| formula | symmetry | case | method | remark | result |
|---|---|---|---|---|---|
| I6 K1 Tl2 U1 | R3 | - | r2SCAN+U | - | mean K on-site force constant 23 N/m; mean Tl on-site force constant 20 N/m; mean U on-site force constant 105 N/m; mean I on-site force constant 33 N/m |
| delafossite PdCoO2 | R-3m | (10-10)-plane biaxial strain: -1.6% | PBEsol | - | DOS within ~0.2 eV of EF 0.143 states/eV per atom; strain energy per atom 7.980 meV atom⁻¹; avg. in-plane stress (+ = tension) -8.111 GPa |
| glassy Si0.72Y0.28O1.59N0.18 | - | - | r2SCAN+rVV10 | a learned potential made the glass | harmonic vibrational heat capacity per unit mass at 100 K 0.224 J g⁻¹ K⁻¹; harmonic vibrational heat capacity per unit mass at 150 K 0.348 J g⁻¹ K⁻¹; harmonic vibrational heat capacity per unit mass at 200 K 0.450 J g⁻¹ K⁻¹; harmonic vibrational heat capacity per unit mass at 250 K 0.533 J g⁻¹ K⁻¹; harmonic vibrational heat capacity per unit mass at room temperature 0.602 J g⁻¹ K⁻¹; harmonic vibrational heat capacity per unit mass at 400 K 0.702 J g⁻¹ K⁻¹ |
| ZnSnAs2 (zinc tin diarsenide) | P-4m2 | temperature: 600 K | r2SCAN+rVV10 | - | cubic-to-harmonic force ratio in percent at classical thermal displacements 24; four-phonon percentage of the total scattering rate of heat-carrying phonons 22; 100 × κC/(κP + κC) 1 |
| B6 Nb2 Y1 | P6/mmm | - | r2SCAN | - | boron electric field gradient (Vzz) -0.44 ×10²¹ V/m²; ηQ(B) 0.03; magnitude of the B quadrupole coupling constant 0.431 MHz; B NQR frequency ν_NQR (highest line) 0.216 MHz |
| Cu2 O10 P2 U1 | C2/m | - | r2SCAN | - | total magnetic moment per atom 0.00 μB per atom |
| HgCdO2 | R-3m | Er on Hg's site, in equilibrium with the phases into which the crystal would decompose | r2SCAN with HSE06 band edges | - | formation energy at the VBM for charge state +1 3.12 eV; formation energy at the VBM for charge state 0 4.21 eV; formation energy at the VBM for charge state -1 6.68 eV |
| Ag1 Ni4 Se8 | F-43m | - | PBEsol | - | volumetric mass density 6.339 g/cm3; mean distance to the closest neighbouring atom 2.382 Å; unit-cell parameter a 10.07 Å; mean Ag-site bond distance (CN = 4) 2.480 Å |
| glassy O45.45Si36.36N18.18 | - | La substitutional on Si, averaged over sites | r2SCAN | the same calculation in HSE06 failed its lab check in oxides; a learned potential made the glass | (0/-) defect level above the top of the valence band 0.88 eV |
| La6 Zn5 | Immm | - | r2SCAN | - | 5d-projected local density of states at the Fermi level per eV per lanthanum atom 1.49; 4f-projected local density of states at the Fermi level per eV per lanthanum atom 0.12; 3d-projected local density of states at the Fermi level per eV per zinc atom 0.022 |
| LiBiO2 | Ibam | - | r2SCAN and r2SCAN+rVV10 | has imaginary modes | electronic dielectric constant 5.00; refractive index 2.24; birefringence Δn 0.388; below-bandgap Fresnel reflectance 0.146; high-frequency polarizability α∞ 7.64 Å³ per formula unit; maximum polar LO phonon wavenumber 742 cm⁻¹ |
| MoP2 (molybdenum diphosphide) | C2/m | - | r2SCAN | - | average interband contribution to Im(ε) in the 800–2500 nm range 15 |
| Ga2 Se5 | P21212 | bands: hse06, direction: fastest, kelvin: 300, field: 100, length: 50 | ensemble Monte Carlo (on r2SCAN's valleys corrected by HSE06) | - | peak drift velocity vp of electrons 0.54 10⁷ cm/s; E-field to attain 90% of max. electron velocity 95 kV/cm; electron velocity roll-off from the peak field Ep to 2E_p 15 %; electron drift velocity vd at E = 100 kV/cm 0.50 10⁷ cm/s; average energy per electron in an electric field of 100 kV/cm 0.107 eV; transient electron drift velocity averaged over the initial 50 nm at 100 kV/cm 0.51 10⁷ cm/s |
| YPtSb | F-43m | C on Sb's site, in the growth that favours it most | r2SCAN with HSE06 band edges | - | formation energy at the VBM for charge state 0 4.93 eV; formation energy at the VBM for charge state -1 4.95 eV |
| C2H12MoN6O4 | P21/m | - | r2SCAN+rVV10 shifted to the HSE06 gap | - | n(0) 1.71; electronic dielectric constant 2.92; index of refraction n for 589 nm light 1.73; long-wavelength Δn 0.093; Δn(589 nm) 0.098; constringence 38 |
| B6 Fe8 Ni12 V3 | Fm-3m | - | r2SCAN | - | max. atomic moment 2.36 μB; μ0M 0.69 T; Fermi-level spin polarization magnitude 18 % |